Computed values

rhombohedral Ge4TeSe3 (space group R-3m) by rVV10 => cell volume V (hexagonal axes) 1278 Å³, number of formula units Z 6
Bi4S3Te3 (space group Immm) by MACE-MPA-0 (machine-learned potential) => volume of the unit cell 605.7 Å³, number of formula units Z 2, volume per atom 30.29 Å³
rock-salt MgSe (space group Fm-3m) by SevenNet-0+D3(BJ) (machine-learned potential) => volume of the unit cell 160.6 Å³, number of atoms in the cell 8, volume per atom 20.08 Å³
monoclinic ZrS3 (space group P2_1/m) by DFT (LDA) => volume of the conventional unit cell 156.9 Å³, number of atoms in the cell 8